Computed values

Zn₄Mg₂S₅Te (space group P3, #143)
functional: GW (G₀W₀@r2SCAN)
theoretical E_g (direct): 3.783 eV

AgLiTe (space group F4̄3m, #216)
functional: HSE06
theoretical E_g (direct): 1.635 eV

Rb2PdF3Cl (space group Amm2), +6.75% shear strain between [001] and [010]
functional: ωB97X
theoretical E_g (direct): 9.018 eV

BeTe (beryllium telluride) (space group F4̄3m, #216)
functional: HSE06
theoretical E_g (direct): 4.505 eV
observed: smallest direct gap 4.2 eV

Al₂GaScN₄ (space group P3m1, #156), uniaxial [0001] strain of -0.5%
functional: PBEsol
theoretical E_g (direct): 3.086 eV

GaInTe₃ (space group P6₁, #169)
functional: PBEsol
theoretical E_g (direct): 0.915 eV

SnSi₇ (space group P4̄m2, #115), -0.5% biaxial strain parallel to (001)
functional: r2SCAN
theoretical E_g (direct): 0.531 eV

HgMgTe₂ (space group P3m1, #156), at 1 GPa
functional: HSE06
theoretical E_g (direct): 1.070 eV

ZnCa₄Se₅ (space group R3̄m, #166)
functional: r2SCAN
theoretical E_g (direct): 2.594 eV

C₁₀H₁₄MgN₄O₈ (space group P1̄, #2), at 3 GPa
functional: Hartree-Fock
theoretical E_g (direct): 11.69 eV

In₂K₃Cl₅ (space group I4/mmm, #139)
functional: HSE06
theoretical E_g (direct): 2.646 eV

Cd₂YAsO₆ (space group R3, #146)
functional: LDA
theoretical E_g (direct): 1.965 eV

Li2O (space group P42/mnm), (001) surface, 13.8 Å film
functional: GW (G₀W₀@r2SCAN)
remark: doubtful
theoretical E_g (direct): 5.603 eV

SO2 (space group P21)
functional: HSE06+D3
theoretical E_g (direct): 4.945 eV

In₃SbS₃ (space group Cm, #8)
functional: HSE06
theoretical E_g (direct): 0.751 eV

Al2BP2As (space group P3m1)
functional: HSEsol
theoretical E_g (direct): 2.031 eV

Hg₂Ag₄SiGeSe₄Te₄ (space group C2, #5)
functional: M06-2X
theoretical E_g (direct): 3.492 eV

AlIn₄P₄As (space group R3m, #160), +1% biaxial strain parallel to (112̄0)
functional: PBEsol
theoretical E_g (direct): 0.309 eV